First-principles data

formula	space group	method	interband onset [eV]	sunlight absorbed by an opaque piece [%]	daylight through a 10 nm film [%]	mean interband ε2 from 800 to 2500 nm
cubic TcTeS	F$\bar{4}$3m	DFT (r2SCAN)	0.30	55	30	9.3